| Formula | Symmetry | Method | Result |
|---|---|---|---|
| Hf₃Fe₂Co₇ | R3̄m | r2SCAN + SOC | orbital magnetic moment of iron with spins along c 0.071 μ_B |
| ZrFeZn₄ | F4̄3m | r2SCAN + SOC | Zr orbital moment for magnetization along [110] -0.005 μ_B |
| TaMnCo₄ | F4̄3m | r2SCAN + SOC | orbital contribution to the Ta magnetic moment with spins oriented along the a axis -0.029 μ_B; orbital contribution to the Mn magnetic moment with spins oriented along the a axis 0.019 μ_B; orbital contribution to the Co magnetic moment with spins oriented along the a axis 0.090 μ_B |
| Ti4Co2Pt3 | P-3m1 | r2SCAN + SOC | orbital magnetic moment of cobalt with spins along c 0.042 μ_B; orbital contribution to the Co magnetic moment with spins oriented along the a axis 0.041 μ_B |
| CoRh | Pmma | r2SCAN + SOC | orbital contribution to the Co magnetic moment with spins oriented along the a axis 0.093 μ_B |
| NbCoP | Pnma | r2SCAN + SOC | orbital magnetic moment of cobalt with spins along c 0.028 μ_B |
| NbMnCoPt | Pmmm | r2SCAN + SOC | orbital magnetic moment of niobium with spins along c -0.021 μ_B; Nb orbital moment for magnetization along the b axis -0.019 μ_B |
| VCoPt₂ | P4/mmm | r2SCAN + SOC | orbital magnetic moment of cobalt with spins along c 0.085 μ_B; orbital magnetic moment of platinum with spins along c 0.040 μ_B |
| NiCo5Te8 | F-43m | r2SCAN + SOC | orbital contribution to the Ni magnetic moment with spins oriented along the a axis 0.014 μ_B |
| Na₃VCl₆ | C2 | r2SCAN + SOC | orbital moment μL of V for spins parallel to [1 0 0.03] -0.037 μ_B; V orbital moment for magnetization along the b axis -0.036 μ_B |
| ZrVPd₆ | P4/mmm | r2SCAN + SOC | orbital magnetic moment of zirconium with spins along c 0.001 μ_B |
| Mn2TaSe6 | C2/m | r2SCAN + SOC | Ta orbital moment for magnetization along the b axis -0.029 μ_B |